Simulation summary

Mg₄As₂Te in P6₃/mmc | HSE06+D3 | mean atomic volume 21.3 Å^3/atom
Sc₄RuCo in I422, 4 GPa | PBEsol | mean atomic volume 17.9 Å^3/atom
CuZn₂AlTe₄ in I4̄2m | PBEsol+U | mean atomic volume 27.2 Å^3/atom
C₈H₁₄N₄S in P1̄ | r2SCAN+rVV10 | mean atomic volume 8.9 Å^3/atom
CdSnS₂ in P4/mmm | r²SCAN | mean atomic volume 22.2 Å^3/atom
UVSe3 in Pnma | r²SCAN | mean atomic volume 22.6 Å^3/atom
La₉YSn₂ in P4/mmm | r²SCAN | mean atomic volume 33.8 Å^3/atom
Cu₂ZnGaS₄ in I4̄2m | r²SCAN | mean atomic volume 18.5 Å^3/atom